Computed values

According to r²SCAN+rVV10, cubic CdS(110) on cubic C(110) has a shortest interfacial contact distance of 1.85 Å. At the r²SCAN+rVV10 level, α-Al(111) on hexagonal CdSe(11-20) shows a shortest interfacial contact distance of 2.51 Å and a dipole potential step across the interface of -0.44 eV. At the r²SCAN+rVV10 level, tetragonal Hf3Te2(001) on hexagonal BN(0001) shows a shortest interfacial contact distance of 3.60 Å and a dipole potential step across the interface of 0.213 eV. According to r²SCAN+rVV10, cubic HfC(100) on γ-AgI(100) has a shortest interfacial contact distance of 2.19 Å and a dipole potential step across the interface of -0.772 eV. According to r²SCAN+rVV10, rock-salt TbAs(100) on tetragonal ZnF2(100) has a shortest interfacial contact distance of 2.15 Å and a dipole potential step across the interface of -1.25 eV. At the r²SCAN+rVV10 level, monoclinic Sr2Ru3O10(100) on tetragonal GeO2(110) shows a shortest interfacial contact distance of 2.60 Å and a dipole potential step across the interface of -1.55 eV. According to r²SCAN+rVV10, TaN(11-20) [P-62m] on tetragonal KGa3(112) has a shortest interfacial contact distance of 1.91 Å. At the r²SCAN+rVV10 level, tetragonal TiAlN2(001) [rock salt (100)] on tetragonal AlInAs2(001) [zincblende (100)] shows a shortest interfacial contact distance of 2.62 Å and a dipole potential step across the interface of -2.42 eV. According to r²SCAN+rVV10, orthorhombic RuB2(110) on orthorhombic SrBi2Ta2O9(110) has a shortest interfacial contact distance of 1.39 Å and a dipole potential step across the interface of 1.46 eV. According to r²SCAN+rVV10, marcasite-type CuSe2(001) on orthorhombic Ag3PS4(110) has a shortest interfacial contact distance of 2.28 Å and a dipole potential step across the interface of -0.32 eV. According to r²SCAN+rVV10, fcc Au(111) on monoclinic BaTi2O5(001) has a shortest interfacial contact distance of 2.86 Å and a dipole potential step across the interface of 1.36 eV. At the r²SCAN+rVV10 level, rhombohedral BiAlO3(11-20) on cubic CaF2(110) shows a shortest interfacial contact distance of 2.26 Å. At the r²SCAN+rVV10 level, kagome CoSn(0001) on rhombohedral Al2O3(01-12) shows a shortest interfacial contact distance of 2.01 Å and a dipole potential step across the interface of 0.743 eV. According to r²SCAN+rVV10, monoclinic Nb2Se3(10-1) on cubic BaSe(100) has a shortest interfacial contact distance of 3.34 Å and a dipole potential step across the interface of 0.92 eV. According to r²SCAN+rVV10, orthorhombic CaAg(010) on TiSi2(010) [Cmcm] has a shortest interfacial contact distance of 2.73 Å and a contact potential difference Φ(film) − Φ(substrate) of -2.59 eV. At the r²SCAN+rVV10 level, Pm-3n V3Si(100) on Cmce Ba5Sb4(100) shows a shortest interfacial contact distance of 2.73 Å and a dipole potential step across the interface of 0.259 eV. According to r²SCAN+rVV10, face-centered cubic Ag(100) on orthorhombic LaOS(110), coincidence cell 3 has a shortest interfacial contact distance of 2.48 Å and a dipole potential step across the interface of 1.25 eV. At the r²SCAN+rVV10 level, P-6m2 MoP(10-11) on F-43m BN(110) shows a shortest interfacial contact distance of 1.85 Å and a dipole potential step across the interface of -1.25 eV. At the r²SCAN+rVV10 level, cubic NbC(100) on trigonal AgScSe2(10-10) shows a shortest interfacial contact distance of 2.29 Å and a dipole potential step across the interface of -1.61 eV. According to r²SCAN+rVV10, cubic Cu3NbS4(100) on tetragonal TmOI(001) has a shortest interfacial contact distance of 2.65 Å. At the r²SCAN+rVV10 level, orthorhombic RuB2(100) on hexagonal BN(0001) shows a shortest interfacial contact distance of 3.20 Å and a dipole potential step across the interface of 0.870 eV. At the r²SCAN+rVV10 level, AuCu3-type TmIn3(100) on tetragonal NbP(001) shows a shortest interfacial contact distance of 2.89 Å. According to r²SCAN+rVV10, cubic TiN(100) on cubic SrN2O6(100) has a shortest interfacial contact distance of 1.69 Å and a dipole potential step across the interface of -1.72 eV. At the r²SCAN+rVV10 level, P63/mmc C(0001) on R-3m NaInSe2(10-14) shows a shortest interfacial contact distance of 3.33 Å and a dipole potential step across the interface of -0.336 eV. At the r²SCAN+rVV10 level, β-Mg2V2O7(001) on cubic Y3Al5O12(110) shows a shortest interfacial contact distance of 1.79 Å. According to r²SCAN+rVV10, Fdd2 Sr3P4(100) on R-3 Ba2BiSbO6(11-20) has a shortest interfacial contact distance of 1.63 Å. At the r²SCAN+rVV10 level, cubic ZrB12(111) on paraelectric BaAl2O4(0001) shows a shortest interfacial contact distance of 1.57 Å and a dipole potential step across the interface of 3.35 eV. At the r²SCAN+rVV10 level, cubic PbS(100) on orthorhombic Sr2In2O5(100) shows a shortest interfacial contact distance of 2.17 Å. At the r²SCAN+rVV10 level, α-Al(111) on cubic AlSb(110) shows a shortest interfacial contact distance of 2.61 Å and a dipole potential step across the interface of -0.266 eV. According to r²SCAN+rVV10, tetragonal TiAl3(101) on hexagonal ZnS(10-10) [4H polytype] has a shortest interfacial contact distance of 2.33 Å and a dipole potential step across the interface of -0.20 eV. At the r²SCAN+rVV10 level, Pm-3n V3Si(100) on Fm-3m SrO(100) shows a shortest interfacial contact distance of 1.89 Å and a dipole potential step across the interface of 2.45 eV. At the r²SCAN+rVV10 level, P-3m1 PtTe2(0001) on P-3m1 MgAl2C2(0001) shows a shortest interfacial contact distance of 2.97 Å and a dipole potential step across the interface of 0.53 eV.